When tetragonal NiPa2C2 (I4/mmm, tetragonal) is calculated with r2SCAN, the density of states at the Fermi level with spin-orbit coupling is 0.50 per eV per atom.

When amorphous Si0.8Ga0.2O1.63N0.18 deposited on GaSb is calculated with r2SCAN with hybrid band edges (remark: a learned potential made the glass; this method failed its lab check), the conduction band discontinuity (barrier for electrons) is 3.12 eV and the valence band discontinuity (barrier for holes) is 4.104 eV.

We ran PET-OMat-S (machine-learned potential) on rhombohedral NiFe2B3 (R32, rhombohedral) and found that its softest optical mode frequency at q = 0 (negative if unstable) is 209.3 cm^-1.

When cubic SnCu4Li (F-43m, cubic) is calculated with r2SCAN, the computed bandgap is 0.00 eV.

We ran r2SCAN+rVV10 on rhombohedral Sn2BaP2 (R-3m, rhombohedral) and found that its L* value is 75, its a* value is -2, its CIE b* is -1 and its metric chroma C*_ab is 2.

We ran r2SCAN on monoclinic Ga5Au (C2/m, monoclinic) and found that its interband ε_2 at 0.5 eV is 164, its interband ε_2 at 0.75 eV is 118, its interband ε_2 at 1 eV is 77, its interband ε_2 at 1.25 eV is 63, its interband ε_2 at 1.5 eV is 51 and its interband ε_2 at 2 eV is 36.

We ran r2SCAN+rVV10 on C12H8Br2MnN4 (Pnnm) and found that its electron effective mass along the c axis is 1.6 m_0, its electron effective mass along a is 6.7 m_0 and its conduction-band effective mass along b is 31 m_0.

When MgPd on 4H-SiC(000-1) is calculated with r2SCAN with HSE06 band edges (remark: this method failed its lab check), the electron injection barrier is 1.80 eV and the hole injection barrier is 1.34 eV.

We ran r2SCAN on orthorhombic Sc4CS2 (Cmmm, orthorhombic) (in the unit cell of Y4CS2) and found that its mean NN distance is 2.451 Å and its average distance from the Sc site to the atoms in its nearest-neighbour shell is 2.619 Å.

When Ca3UO6 (R-3) is calculated with HISS, the computed largest gap near E_F is 5.234 eV and the computed HOMO-LUMO gap is 5.234 eV.

When rhombohedral NiCo2Si2 (R3m, rhombohedral) is calculated with r2SCAN, the single-crystal elastic constant C33 is 323.5 GPa, the single-crystal elastic constant C44 is 82.35 GPa, the Voigt-Reuss-Hill Poisson ratio ν_VRH is 0.328, the longitudinal sound velocity v_l (polycrystalline) is 6.817 km/s, the v_t (polycrystal) is 3.451 km/s and the Θ_D (elastic) is 525.2 K.

We ran HSE06 on orthorhombic Mn2CaPN (Cmcm, orthorhombic) and found that its computed E_g (direct) is 1.36 eV.